| Compound | Symmetry | System | Functional | Remark | Result |
|---|---|---|---|---|---|
| K2PaUTe4 | P2/m | - | r²SCAN+rVV10 | - | enthalpy of formation -1.20 eV/atom |
| As2La2Y | P4/mbm | - | r²SCAN+rVV10 | - | La atomic magnetic moment μ(La) 0.07 μB; Y atomic magnetic moment μ(Y) 0.11 μB |
| Ag2BiO3 | Pnn2 | - | r²SCAN | - | K/μ 8.57; longitudinal sound velocity vL 3.82 km/s; shear wave velocity 1.21 km/s; Debye-averaged speed of sound 1.38 km/s; characteristic Debye temperature Θ 166 K; glass limit of κ_lat 0.57 W/m-K |
| Au6Cu5Pd | Cmmm | - | r²SCAN | - | ρλ along the worst axis 11.0 ×10⁻¹⁶ Ω m² |
| Mn2Ga3 | P4/m | - | r²SCAN | - | theoretical density 7.35 g/cc; energy relative to the most stable decomposition products 28 meV per atom; E_coh 3.17 eV/atom; N(EF) 0.30 per eV per atom |
| Pb2Rb2Se6U | C2/m | - | r²SCAN+rVV10 | - | Vzz(U) 6.21 ×10²¹ V/m²; ηQ(U) 0.56 |
| CPdV2 | P63/mmc | - | r²SCAN | - | bulk modulus K 223 GPa |
| Al12Ti17 | I-43m | - | r²SCAN | - | enthalpy of formation -0.37 eV/atom |
| Ga2GeMgN4 | I-42m | - | DD-RSH-CAM | - | calculated largest Eg near the Fermi energy 4.031 eV; calculated gap between the highest occupied and lowest unoccupied levels 4.031 eV |
| FeLa4S10Sb2 | Pbcm | neutral lanthanum-site vacancy, 4d position, fractional coordinates 0.19, 0.62, 0.25, La-rich chemical potential | r²SCAN | - | defect formation energy (no ionic relaxation) 6.53 eV; total moment difference (final − initial) 1 μB |
| C9Si2Sn | P-4m2 | uniaxial strain ε = +3.6% along [110] | HSE | doubtful | calculated energy gap 0.53 eV |
| MoW5 | P-3m1 | in the Ta5Mo lattice | HSE | - | DOS within ~0.2 eV of EF 0.322 states/eV per atom |
| CeCu3Mn4O12 | Im-3 | - | r²SCAN+U | - | max. NQR freq. (O) 1.10 MHz |
| LaRh6GeAs3 | P-6m2 | - | r²SCAN | - | Vzz(La) -3.98 ×10²¹ V/m²; ηQ(La) 0.00; magnitude of the La quadrupole coupling constant 19.8 MHz; max. NQR freq. (La) 4.25 MHz; Vzz(Ge) -0.58 ×10²¹ V/m²; ηQ(Ge) 0.00 |
| La4NS3Cl3 | P63mc | - | r²SCAN | - | ion-clamped dielectric constant 5.17; ionic contribution to the dielectric constant 11.1; n 2.27; birefringence 0.074; R (below Eg) 0.152; αe 37.8 Å³ per formula unit |
| Sr3IrC4 | C2/m | - | r²SCAN | - | C11 146 GPa; C12 8.4 GPa; C13 59.1 GPa; C22 99.0 GPa; C23 38.9 GPa; C33 90.0 GPa |
| F-43m TiPtSn(100) covered by Fm-3m ScSe(100) | - | - | r²SCAN+rVV10 | - | smallest cross-interface atomic separation 2.62 Å; dipole-induced potential shift at the interface -1.36 eV |
| RaGd2F8 | C2/m | - | r²SCAN | - | energy above the convex hull 0.0 meV per atom; E_coh 5.85 eV/atom; theoretical density 6.98 g/cc; formation energy with SOC -4.344 eV/atom |
| Nb4Ta3Mo2 | P-3m1 | at 4 GPa | TM | doubtful | DOS within ~0.2 eV of EF 0.999 states/eV per atom |
| SrAl2As2O7 | R32 | - | HSE | - | ion-clamped dielectric constant 2.85; n 1.69; birefringence 0.094; R (below Eg) 0.066; αe 16.8 Å³ per formula unit |
| N3Sr2V | C2/c | (001) facet, N termination above Sr, from the bulk band edges | r²SCAN | - | surface electron affinity 2.25 eV |
| C5H3BrN2Te2 | P1 | P = 4 GPa | rVV10 | - | volume per atom 13.9 Å^3/atom |
| AuFe2Ni | P4/mmm | - | r²SCAN | - | average interband ε₂ between 800 and 2500 nm 22 |
| Mg3RuY10 | P63/mmc | - | r²SCAN | - | volume per atom 29.4 Å^3/atom |